Simulation summary

DFT (r2SCAN) predicts that Ta6Cu4Ga3 in Pnma has a volume of the unit cell (52 atoms) of 773.2 Å³.
MACE-MPA-0 (machine-learned potential) gives HfZrTi<sub>2</sub>N<sub>4</sub> in F222 a cell volume of 348.8 Å³ and a number of formula units Z of 4.
DFT (PBEsol) predicts that Li<sub>2</sub>GeMoO<sub>6</sub> in R-3 has a unit cell volume (hexagonal axes) of 284.9 Å³ and a number of formula units Z of 3.
PET-MAD-S 1.6 (machine-learned potential) gives InAl<sub>3</sub>Sb<sub>4</sub> in R3m a cell volume (hexagonal axes) of 739.4 Å³ and a number of formula units Z of 3.
MACE-MPA-0 (machine-learned potential) predicts that YbMnIn<sub>5</sub> in P4/mmm has a unit cell volume (Z = 1) of 169.7 Å³.
DFT (r2SCAN) predicts that hexagonal Laves phase HfAl<sub>2</sub> has a volume of the conventional unit cell of 204.4 Å³ and a number of formula units Z of 4.
DFT (r2SCAN) predicts that Sc<sub>5</sub>SbTe<sub>4</sub> in I4/m has a volume of the conventional unit cell of 510.3 Å³ and a number of formula units Z of 2.
DFT (PBE) gives YLuH<sub>6</sub>O<sub>6</sub> in P-6 a cell volume V of 121.7 Å³ and a number of atoms in the cell of 14.